r2SCAN gives tetragonal MgInGaTe4 (space group I-4) a unit cell volume of 487.3 Å³ and a number of atoms in the cell of 14.

PBEsol predicts that PtLi2H2 (space group I4/mmm) has a cell volume of 97.41 Å³ and a number of atoms in the cell of 10.

LDA gives trigonal Mo3SnS7Te (space group P3m1) a unit cell volume (12 atoms) of 225.0 Å³ and a volume per atom of 18.75 Å³.

rVV10 gives SrCaTe2 (space group P4/mmm) a unit-cell volume of 141.7 Å³, a number of atoms in the cell of 4 and a volume per atom of 35.42 Å³.

r2SCAN+rVV10 gives orthorhombic Ce4C2Cl5 (space group Immm) a unit cell volume of 516.8 Å³ and a number of atoms in the cell of 22.

r2SCAN predicts that hexagonal MoZr5N6 (space group P-6m2) has a volume of the conventional unit cell (Z = 1) of 140.4 Å³ and a volume per atom of 11.70 Å³.

SevenNet-l3i5 (machine-learned potential) gives Pd2RuCoGe2 (space group P-6m2) a unit-cell volume (6 atoms) of 84.02 Å³ and a volume per atom of 14.00 Å³.

MS2 gives rock salt PbTe a unit cell volume of 268.8 Å³ and a number of formula units Z of 4.

r2SCAN gives AgIn5S8 (space group F-43m) a unit cell volume (56 atoms) of 1289 Å³.

r2SCAN gives tetragonal Li2AgO2 (space group P-4m2) a cell volume V of 106.8 Å³ and a number of formula units Z of 2.

r2SCAN gives monoclinic CdZn2O3 (space group Cc) a cell volume of 314.5 Å³ and a number of formula units Z of 4.

RPBE gives monoclinic Ca5(BO3)3F (space group Cm) a volume of the unit cell of 484.6 Å³ and a number of atoms in the cell of 36.

PET-OMat-S (machine-learned potential) predicts that rhombohedral FeNiC2O6 (space group R-3) (remark: not the ground state) has a cell volume V (hexagonal axes, 30 atoms) of 292.7 Å³ and a volume per atom of 9.757 Å³.

MACE-MPA-0+D3(BJ) (machine-learned potential) predicts that rhombohedral Pb2Zn3Se3Te2 (space group R3m) has a unit-cell volume (hexagonal axes) of 918.5 Å³, a number of atoms in the cell of 30 and a volume per atom of 30.62 Å³.

SevenNet-l3i5 (machine-learned potential) gives Ti2WVO8 (space group Cmmm) (remark: not the ground state) a volume of the conventional unit cell of 266.4 Å³ and a number of atoms in the cell of 24.

PBEsol predicts that tetragonal Mg2HfZr3In6 (space group I4mm) has a unit cell volume (24 atoms) of 514.4 Å³.

r2SCAN+U predicts that Sr4FeRuO8 (space group Cmmm) has a unit-cell volume of 384.7 Å³ and a number of atoms in the cell of 28.

r2SCAN predicts that orthorhombic RhPt6Ge (space group Cmcm) has a unit-cell volume (32 atoms) of 497.3 Å³.

r2SCAN predicts that tetragonal Ba4Bi5Te3 (space group P4/mmm) has a unit-cell volume of 457.8 Å³ and a number of atoms in the cell of 12.

r2SCAN+rVV10 predicts that orthorhombic C10H5N3O2 (space group Pna21) has a conventional cell volume (Z = 4) of 833.6 Å³.

PBEsol gives monoclinic AlGaSSe2 (space group Cc) a volume of the conventional unit cell of 472.9 Å³ and a number of formula units Z of 4.

HSE06 predicts that tetragonal LiBa4Ga5Se12 (space group P-421c) has a cell volume V (Z = 2) of 1236 Å³.

PBEsol predicts that tetragonal BaBiO2I (space group I4mm) has a cell volume of 237.4 Å³ and a number of formula units Z of 2.

r2SCAN predicts that monoclinic AlGa3P2As2 (space group Cm) has a cell volume of 344.1 Å³ and a number of formula units Z of 2.